Simulation summary

B6Rh8Sr3 (Fmmm, No. 69)
functional: DFT-r2SCAN
shear elastic modulus: 92.7 GPa
Young's modulus E: 236 GPa
Poisson's ratio (μ): 0.27
D_calc: 8.05 g/cc
incompressibility K: 173 GPa
universal anisotropy: 0.11